Formula & Symmetry & Theory & Result \\
\hline
intermetallic Sc₅Ir₁₃Pt₂ & #123 & DFT-r2SCAN & volume of the conventional unit cell (Z = 1) 302.6 Å³; volume per atom 15.13 Å³ \\
In6GaAs7 & R3 & DFT (LDA) & volume of the conventional unit cell (hexagonal axes, 42 atoms) 1134 Å³ \\
Zr2Al & I41/amd & DFT-r2SCAN & volume of the conventional unit cell 490.3 Å³; number of formula units Z 8 \\
Pd₃B (palladium boride) & #62 & DFT-r2SCAN & volume of the conventional unit cell 203.4 Å³; number of formula units Z 4 \\
ordered Li₂S₀.₅Se₀.₅ & #166 & PBE+D4 & volume of the conventional unit cell (hexagonal axes, 18 atoms) 296.0 Å³; volume per atom 16.44 Å³ \\
Cu₂InAlO₄ (copper indium aluminum oxide) & #164 & DFT (LDA) & volume of the conventional unit cell 91.58 Å³; number of formula units Z 1 \\
BrCl₅Cs₂Ge & #107 & PBEsol+D3 & volume of the conventional unit cell 535.1 Å³; number of formula units Z 2 \\
BaCaHg4 & P6/mmm & DFT-r2SCAN & volume of the conventional unit cell 173.1 Å³; number of atoms in the cell 6; volume per atom 28.85 Å³ \\